{"compound": "NaLi₃FeH₆", "space_group": "R-3m, No. 166", "method": "r2SCAN", "quadrupole coupling size (Li) [MHz]": 0.343, "highest NQR line (Li) [MHz]": 0.174, "field gradient Vzz (Fe) [×10²¹ V/m²]": -0.36, "field gradient's asymmetry (Fe)": 0.00, "field gradient Vzz (H) [×10²¹ V/m²]": 0.75, "field gradient's asymmetry (H)": 0.31}
{"compound": "Zr3Sn2S8", "space_group": "C2/m", "system": "electrons", "method": "r2SCAN+SOC", "remark": "The undoped crystal's own electrons and holes change the coefficient by 10 μV/K or more up to 10¹⁸ per cm³ at 600 K and up to 10¹⁹ at 900 K, and the second set's often at heavier doping and lower temperature too. Those values hang on the gap, and on giving electrons and holes the same relaxation time. r2SCAN usually makes a gap too narrow. HSE06 gives these bands a gap of 1.03 eV", "highest power factor over relaxation time (300 K) [×10¹⁰ W/(m K² s)]": 6.5, "highest power factor over relaxation time (600 K) [×10¹⁰ W/(m K² s)]": 18, "highest power factor over relaxation time (900 K) [×10¹⁰ W/(m K² s)]": 29}
{"compound": "TaV2B", "space_group": "Cmcm", "method": "r2SCAN", "mean Bader charge (Ta) [e]": 0.53, "mean Bader charge (V) [e]": 0.60, "mean Bader charge (B) [e]": -1.74}
{"compound": "P21/c NdSe2(100) on F-43m GaAs(110)", "method": "r2SCAN+rVV10 with HSE06 band edges", "remark": "4f levels left out", "valence offset (film less substrate) [eV]": -0.314, "conduction offset (film less substrate) [eV]": -1.18}
{"compound": "LaCu3Ga2", "space_group": "P63/mmc", "method": "r2SCAN", "states at the Fermi level [per eV per atom]": 0.43}
{"compound": "Mg₂IrIn₃", "space_group": "P6₃/mmc, No. 194", "method": "r2SCAN", "field gradient Vzz (Mg) [×10²¹ V/m²]": 0.05, "field gradient's asymmetry (Mg)": 0.00, "quadrupole coupling size (Mg) [MHz]": 0.238, "highest NQR line (Mg) [MHz]": 0.071, "field gradient Vzz (In) [×10²¹ V/m²]": -13.3, "field gradient's asymmetry (In)": 0.86}
{"compound": "MnCo₂Ge", "space_group": "Fm-3m, No. 225", "system": "Pd_Ge, sublattice concentration 1/8", "method": "r2SCAN", "density of states within about 0.4 eV of the Fermi level [states/eV per atom]": 0.449, "spin polarisation near the Fermi level [%]": 23.36, "net spin moment of the cell [μB]": 41.84, "largest spin moment on one atom [μB]": 3.321}
{"compound": "Zr₂NiPdCu₂Al₂", "space_group": "P-4m2, No. 115", "method": "r2SCAN", "nearest neighbours (Zr–Cu) [Å]": 2.65, "nearest neighbours (Zr–Ni) [Å]": 2.65, "nearest neighbours (Cu–Al) [Å]": 2.68, "nearest neighbours (Ni–Al) [Å]": 2.68, "nearest neighbours (Pd–Al) [Å]": 2.71}
{"compound": "CdZn2S3", "space_group": "I-4m2", "system": "+1.5% biaxial strain in the (001) plane", "method": "AM05+U", "electron effective mass [electron masses]": 0.17}
{"compound": "Sr₆Bi₂SbI₃", "space_group": "C2/m, No. 12", "method": "r2SCAN+rVV10", "mean Bader charge (Sr) [e]": 1.43, "mean Bader charge (Bi) [e]": -1.97, "mean Bader charge (Sb) [e]": -2.01, "mean Bader charge (I) [e]": -0.89}
{"compound": "Sr₂GeSe₂S₂", "space_group": "Ama2, No. 40", "method": "r2SCAN and r2SCAN+rVV10", "remark": "signs depend on the cell's orientation", "Pockels coefficient (r13) [pm/V]": -3.06, "Pockels coefficient (r42) [pm/V]": 2.67, "Pockels coefficient (r51) [pm/V]": -2.58, "Pockels coefficient (r23) [pm/V]": 2.47, "Pockels coefficient (r33) [pm/V]": 1.02}
{"compound": "C₁₆H₁₈", "space_group": "C2/c, No. 15", "method": "HSE06", "calculated least direct gap [eV]": 5.11, "calculated band gap with spin-orbit coupling [eV]": 5.08}
{"compound": "InTa₂Se₄", "space_group": "Imm2, No. 44", "method": "r2SCAN+rVV10", "band centre from the Fermi level (filled shells, Se 4p) [eV]": -3.55}
{"compound": "CaAg₆Cl₈", "space_group": "P-3, No. 147", "method": "r2SCAN+rVV10 shifted to the HSE06 gap", "refractive index at 589 nm (across c)": 2.05, "refractive index at 589 nm (along c)": 1.97}
{"compound": "Cu₂Se₃", "space_group": "Fdd2, No. 43", "method": "r2SCAN", "states at the Fermi level per eV per atom of its element (Cu 3d)": 0.22, "states at the Fermi level per eV per atom of its element (Se 4p)": 0.38}
{"compound": "DyGa3", "space_group": "P63/mmc", "method": "r2SCAN", "formation energy [eV per atom]": -0.58}